ordered CaMg0.5Zn0.5Bi2 (space group I-4m2, tetragonal), neutral missing Mg atom (V_Mg), under magnesium-rich conditions / r²SCAN+rVV10 / unrelaxed E_form: 1.60 eV
Zr3CoRu2 (space group P4/mmm), neutral Ru vacancy, Ru-rich / DFT (r2SCAN) / unrelaxed E_form: 2.32 eV / variation of the total magnetic moment: -0.7 μB
Co2TaAl (space group Fm-3m), neutral Ta vacancy, Ta-rich / DFT (r2SCAN) (remark: ends as Co on Ta's site beside a vacancy of Co) / unrelaxed E_form: 4.60 eV / variation of the total magnetic moment: 1 μB
ErNiC2 (space group Amm2, orthorhombic), neutral missing Er atom (V_Er), under erbium-rich conditions / DFT (r2SCAN) / unrelaxed E_form: 4.20 eV / ΔM_tot (excluding 4f moments): 0.0 μB
Sc6IrTe2 (space group P-62m, hexagonal), neutral missing Sc atom (V_Sc), Wyck. 3f, frac. coords [0.39, 0, 0], Sc-rich regime / DFT (r2SCAN) / unrelaxed E_form: 1.51 eV
Ga4SnSb2Te (space group I-42m, tetragonal), neutral missing Te atom (V_Te), under tellurium-rich conditions / r²SCAN+rVV10 / unrelaxed E_form: 3.72 eV / variation of the total magnetic moment: 0.0 μB
SrAu2In2 (space group Pnma, orthorhombic), neutral missing In atom (V_In), 4c site (0.1, 0.25, 0.45), under In-rich conditions / DFT (r2SCAN) (remark: ends as Au on In's site beside a vacancy of Au) / unrelaxed E_form: 1.50 eV
Sr3Al2As4 (space group C2/c, monoclinic), neutral missing Sr atom (V_Sr), Wyckoff 4e, x = 0, y = 0.1, z = 0.25, strontium-rich growth conditions / r²SCAN+rVV10 / unrelaxed E_form: 4.99 eV